Calculated properties

Formula, Case, Method, Remark, σ of ε(0/-1) − E_VBM over sites [eV], σ of ε(-1/-2) − E_VBM over sites [eV], σ of ε(-2/-3) − E_VBM over sites [eV], σ of ε(-3/-4) − E_VBM over sites [eV], σ of ε(0/-2) − E_VBM over sites [eV], σ of ε(-1/-3) − E_VBM over sites [eV]
a-O0.7143Ta0.2857, tantalum-site palladium, HSE06 hybrid DFT, this method failed its lab check; a learned potential made the glass, 0.29, 0.44, 0.31, 0.47, 0.17, 0.35